Computed values

Q: What does r²SCAN+rVV10 give for Ta(110) [Im-3m] on LaRhO3(100) [Pnma], fit 2 (remark: this method failed a lab check: work of separation)?
A: The work of separation is 5.11 J/m^2.

Task: estimate the Boltzmann equation in PET-MAD, on a structure that the potential relaxed and DFT didn't result for CsCuO in Cmcm, orthorhombic (temperature: 300).
Answer: mean LTC at 300 K (phonon Boltzmann equation, machine-learned force field) 1.04 W/(m·K), κL along the highest-κL direction (BTE, MLIP, 300 K) 1.90 W/(m·K), κL along the lowest-κ direction at 300 K (MLIP, BTE) 0.51 W/(m·K), κL anisotropy (max/min) at 300 K from the phonon BTE with an ML potential 3.71, mean lattice contribution to the thermal conductivity at 300 K with all elements monoisotopic (Boltzmann equation, machine-learnt potential) 1.05 W/(m·K) and average phonon linewidth as a percentage of frequency at 300 K from a BTE calculation with a machine learning potential (MLP) 7.84 %

Task: estimate the DFT-r2SCAN result for KNaBi2Ti4O12 in Amm2, orthorhombic.
Answer: density ρ 5.69 g/cm3, energy above the convex hull of competing phases 1 meV/atom and cohesive energy 5.62 eV atom⁻¹

Task: estimate the r²SCAN+rVV10 with HSE06 band edges result for Vac_N in β-ZrNBr (in the growth that favours it most) (remark: further charges may be stable).
Answer: defect formation energy of the +3 charge state for EF at the valence band edge -2.78 eV, defect formation energy of the +2 charge state for EF at the valence band edge -2.44 eV and defect formation energy of the +1 charge state for EF at the valence band edge -1.60 eV

Q: What does r²SCAN+rVV10 with HSE06 band edges give for O_As in Sr3Si2As4 in C2/c, monoclinic (site 8f at 0.24 0.43 0.25, in the growth that favours it most)?
A: The defect formation energy of the +1 charge state for EF at the valence band edge is 0.72 eV, the defect formation energy of the 0 charge state for EF at the valence band edge is 2.18 eV and the defect formation energy of the -1 charge state for EF at the valence band edge is 3.99 eV.

Task: estimate the r²SCAN+rVV10 with HSE06 band edges result for F_O in WOF4 in I4, tetragonal (remark: further charges may be stable; Its formation energy is below zero at every Fermi level, so either the crystal takes up this defect in bulk, or a competing phase that would limit it isn't listed).
Answer: E(+/0) - E_VBM 3.46 eV and donor ionization energy (+/0) 2.82 eV

Q: What does DFT-r2SCAN give for BaPt4In6 in P-6m2?
A: The worst-axis resistivity scaling figure of merit ρ0 × λ is 27.8 ×10⁻¹⁶ Ω m².

Task: estimate the DFT-r2SCAN result for Pd5Cu4Au4 in I4/m, tetragonal.
Answer: D(EF) 0.38 per eV per atom

Task: estimate the DFT (LDA) result for ScPdAs in F-43m (remark: without LO-TO splitting).
Answer: maximum zone-center phonon frequency (no LO-TO splitting) 243 cm⁻¹

Q: What does r²SCAN shifted to the HSE06 gap give for high-pressure clinoenstatite (MgSiO3) in C2/c, monoclinic?
A: The photon energy at which the direct absorption coefficient reaches 1 μm⁻¹ is 6.94 eV, the calculated absorption onset relative to the band gap is 0.30 eV, the photon energy at which the direct absorption coefficient reaches 10 μm⁻¹ is 8.19 eV, the coefficient of direct absorption for 589 nm light is 0.00 per μm and the ideal solar cell efficiency for a 0.5 μm thick absorber with direct absorption only is 0.0 %.

Q: What does DFT-r2SCAN give for Ti3Fe4P4 in Immm?
A: The net magnetic moment μ is 0.00 μB per atom.

Q: What does DFT-HSE06 give for BaScBS4 in P21/m?
A: The clamped-ion dielectric permittivity ε(∞) is 5.59, the n is 2.37, the birefringence Δn is 0.132, the sub-bandgap reflectance is 0.165 and the electronic polarizability is 21.3 Å³ per formula unit.

Task: estimate the MACE-MPA-0 (machine-learned potential) result for AuNiSb in F-43m, cubic.
Answer: E_form -0.10 eV atom⁻¹

Q: What does DFT-r2SCAN give for Ca2Ni2P in C2/c?
A: The worst-axis resistivity scaling figure of merit ρ0 × λ is 78.9 ×10⁻¹⁶ Ω m².

Q: What does DFT-r2SCAN give for FrZn3F9 in P6/mmm?
A: The D(EF) is 0.37 per eV per atom.

Q: What does r²SCAN+rVV10 give for Rb3CePu3S8 in R-3m, rhombohedral?
A: The saturation magnetisation μ_0M_s is 0.39 T and the Fermi-level spin polarization is 100 %.

Q: What does DFT-r2SCAN give for YP5(100) surface in P21/m, monoclinic (terminated by half a plane of Y over 3 P)?
A: The energy of occupied surface states above the valence band maximum is 0.13 eV and the scalar surface stress ½ Tr f (positive if tensile) is -1.8 N/m.

Task: estimate the mBEEF result for Zr substituting for Nb in NbGaF6 in R-3 (1 in 4) (remark: doubtful).
Answer: total spin magnetic moment of the cell 1 Bohr magnetons

Task: estimate the PET-OMat-S (machine-learned potential) result for LiCu3ZrTe4 in P-43m, cubic (remark: without LO-TO splitting).
Answer: maximum zone-center phonon frequency (no LO-TO splitting) 326 cm⁻¹

Task: estimate the r²SCAN+rVV10 result for rock-salt EuTe.
Answer: Raman scattering efficiency of the most intense mode 0 ×10⁻⁹ per cm per sr and Raman efficiency summed over all modes 0 ×10⁻⁹ per cm per sr

Task: estimate the DFT-r2SCAN result for AgZnInTe3(010) surface in Cm, monoclinic.
Answer: surface ionization potential (IP) 5.31 eV

Task: estimate the DFT-r2SCAN result for NbNiAu in P-6m2, hexagonal.
Answer: Drude plasma frequency 5.83 eV, rms band velocity at the Fermi level 5.13 ×10⁵ m/s, product of resistivity and mean free path 7.94 ×10⁻¹⁶ Ω m², ωp,min 5.16 eV, maximum plasma frequency 6.99 eV and ρλ product along the best axis 5.65 ×10⁻¹⁶ Ω m²

Q: What does DD-RSH-CAM give for F_O in SrSn2Cl6·5H2O in C2/c, monoclinic (site 4e at 0 0.22 0.25)?
A: The E(+/−) - E_VBM is 3.12 eV and the E_CBM - E(+/−) is 3.04 eV.

Task: estimate the r²SCAN+U result for Ca2CrTaO6 in P21/c, monoclinic.
Answer: highest phonon frequency ω_max 829 cm⁻¹, mean vibrational frequency 356 cm⁻¹, ΘD from the first moment of the phonon DOS 683 K, largest gap in the vibrational density of states (VDOS) 106 cm⁻¹, ZPVE 66.2 meV/atom and isochoric specific heat capacity (298 K) 0.470 J g⁻¹ K⁻¹

Task: estimate the DFT-r2SCAN result for AgZnPS4 in Pna21, orthorhombic.
Answer: largest ωLO among the polar modes 572 cm⁻¹

Q: What does DFT-r2SCAN give for Cr2Ni5Rh2 in C2/m, monoclinic?
A: The largest sphere-integrated spin magnetisation is 2.49 Bohr magnetons.

Q: What does DFT-r2SCAN give for Y2SnN in P63/mmc, hexagonal?
A: The density of states at the Fermi level with spin-orbit coupling is 0.29 per eV per atom.

Task: estimate the r²SCAN+rVV10 result for As10Te3 in R-3m.
Answer: average Bader volume per As atom 22.2 Å^3 and average Bader volume per Te atom 30.5 Å^3

Q: What does DFT-r2SCAN give for TaRhCu in Ama2, orthorhombic?
A: The optical reflectivity R at 450 nm is 53 %, the optical reflectivity R at 550 nm is 48 %, the optical reflectivity R at 633 nm is 49 % and the optical reflectivity R at 650 nm is 49 %.

Q: What does DFT-r2SCAN give for Zn substituting for Si (8-fold site) in CaNi4Si6 in I-42m (1 in 18)?
A: The energy of substitution is -0.37 eV.

Q: What does DFT-HSE06 give for the Vac_O–H_i center in rutile (TiO2) (remark: sensitive to the host's soft mode; the atom fills the vacancy)?
A: The E_bind ((Vac_O-H_i)⁺ formed from Vac_O⁺ + H_i⁰, energy cost of separating the pair) is 0.81 eV and the E_bind ((Vac_O-H_i)⁰ formed from Vac_O⁰ + H_i⁰, energy cost of separating the pair) is 0.80 eV.

Task: estimate the r²SCAN with HSE06 band edges result for Vac_Sr in SrBiO3 in P21/c, monoclinic (in equilibrium with the phases into which the crystal would decompose) (remark: further charges may be stable).
Answer: defect formation energy E^f for a mid-gap Fermi level 1.83 eV